First-principles data

Formula, Space group, Method, Result
yttrium ruthenium boride (YRu3B2), #191, r2SCAN meta-GGA, unit cell volume 78.42 Å³; number of atoms in the cell 6
UNbO4Cl2, #11, r2SCAN+rVV10, unit cell volume (16 atoms) 277.4 Å³
Ca2GaTaN4, P4mm, MACE-MPA-0+D3(BJ) (machine-learned potential), unit cell volume 110.1 Å³; number of atoms in the cell 8
calcium gold silicide (CaAuSi), #187, r2SCAN meta-GGA, unit cell volume (Z = 1) 63.90 Å³
Fe4Co2BP2, Amm2, r2SCAN meta-GGA, unit cell volume (18 atoms) 184.9 Å³
Sc-Rh compound Sc2Rh, #227, r2SCAN meta-GGA, unit cell volume (96 atoms) 1851 Å³; volume per atom 19.28 Å³
InAl3P2As2, #25, DFT (PBE), unit cell volume 187.7 Å³; number of atoms in the cell 8
La-Zn-Al-Ga compound La2Zn4AlGa3, #21, PET-OMat-S (machine-learned potential), unit cell volume (20 atoms) 401.3 Å³; volume per atom 20.07 Å³
skutterudite cobalt triarsenide, #204, DFT (PBE), unit cell volume 564.5 Å³; number of formula units Z 8
orthorhombic germanium monoselenide, -, rev-vdW-DF2, unit cell volume (Z = 4) 188.7 Å³
Cs2SnCl5I, #107, PBEsol+D3, unit cell volume 589.7 Å³; number of formula units Z 2
ZnAlSbTe, Pmm2, r2SCAN meta-GGA, unit cell volume 116.3 Å³; number of atoms in the cell 4
BaGe3SiO9, P3, HSE06 hybrid DFT, unit cell volume (42 atoms) 545.2 Å³; volume per atom 12.98 Å³
Nb-Al compound NbAl, #187, DFT (PBEsol), unit cell volume (Z = 1) 33.78 Å³
barium hafnium lead oxide (BaHfPb2O6), #99, r2SCAN meta-GGA, unit cell volume 149.8 Å³; number of atoms in the cell 10
MgAlInSnO6, #146, OFR2, unit cell volume (hexagonal axes) 328.0 Å³; number of atoms in the cell 30; volume per atom 10.93 Å³
zinc-blende gallium(III) arsenide, #216, DFT-LDA, unit cell volume (8 atoms) 179.8 Å³
WSb2S, #12, r2SCAN meta-GGA, unit cell volume 389.0 Å³; number of atoms in the cell 16; volume per atom 24.31 Å³
Sc4GeTe3, Cmmm, r2SCAN meta-GGA, unit cell volume 391.7 Å³; number of atoms in the cell 16
Mg-Ir compound Mg11Ir2, #217, r2SCAN meta-GGA, unit cell volume 991.1 Å³; number of formula units Z 4
Fe-Pt compound Fe2Pt3, #43, MEAM (force field), unit cell volume 550.4 Å³; number of atoms in the cell 40
copper fluorosilicate (CuSiF6), #2, r2SCAN meta-GGA, unit cell volume 86.72 Å³; number of atoms in the cell 8
chalcopyrite copper gallium telluride, -, SevenNet-0+D3(BJ) (machine-learned potential), unit cell volume 429.1 Å³; number of formula units Z 4
Al3NP2, #156, HSE06 hybrid DFT, unit cell volume (6 atoms) 100.9 Å³